CsRbAgCl$_{3}$ (cesium rubidium silver chloride) (P2$_{1}$/m, #11) by r2SCAN+SOC => r2SCAN gap with the coupling 3.23 eV
LaCrO3 (#74) by PBEsol+DMFT => calculated band gap 2.42 eV; vs measured: LaCrO3 (orthorhombic, Pnma): optical gap = 3.4 eV (optical measurement)
Ag$_{2}$GaBO$_{4}$ (I-4, #82), oxygen vacancy defect (v$_{\mathrm{O}}$), equilibrated with the crystal's decomposition phases by r2SCAN with HSE06 band edges (remark: further charges may be stable) => formation energy with Fermi level in mid gap 1.91 eV
GaSnTaS$_{5}$ (gallium tin tantalum sulfide) (P1, #1), spin-restricted by r2SCAN+rVV10 => density 4.87 g/cm³, cohesive energy 4.60 eV/atom, states at Fermi level 0.267 per eV per atom
CsFePO4·6H2O (P1) by r2SCAN+U => volume 10.1 Å³/atom
Pd$_{8}$Ge$_{2}$As (Immm, #71) by r2SCAN meta-GGA => interband ε2 (0.5 eV) 73, interband ε2 (0.75 eV) 53, interband ε2 (1 eV) 53, interband ε2 (1.25 eV) 37, interband ε2 (1.5 eV) 30, interband ε2 (2 eV) 19
intermetallic ScHf$_{2}$Ir$_{4}$Zn (R-3m, #166) by r2SCAN meta-GGA => log moment slope with log volume 3.11, hydrostatic bulk modulus 212 GPa
La2Ir2Ga3 (C2/m) by r2SCAN meta-GGA => elastic constant (C11) 126 GPa, elastic constant (C12) 98.5 GPa, elastic constant (C13) 75.1 GPa, elastic constant (C22) 181 GPa, elastic constant (C23) 93.1 GPa, elastic constant (C33) 158 GPa
C$_{12}$H$_{16}$N$_{4}$NiO$_{4}$S (C2/c, #15) by r2SCAN+rVV10 => bulk modulus 18 GPa
SiO$_{2}$ (P6$_{2}$22, #180), uniaxial ε_[0001] = +1.6%, ε$_{⊥}$ = 0 by optB88-vdW => calculated band gap 6.12 eV; vs measured: unstrained SiO2 (phase not stated): band gap = 9.0 eV (indirect)
ZrCo$_{2}$Si$_{2}$ (zirconium cobalt silicide) (I4/mmm, #139) by r2SCAN meta-GGA => unscreened plasma energy of free electrons 4.44 eV, least unscreened plasma energy over polarisations 3.73 eV, lowest plasmon 19.61 eV, sunlight absorbed by an opaque piece 46 %, daylight through a 10 nm film 31 %, width of hyperbolic range 0.00 eV
Ti3TaMn2 (P4/mmm), (101) surface, 11.3 Å film by r2SCAN+rVV10 => net moment 0.24 μB/atom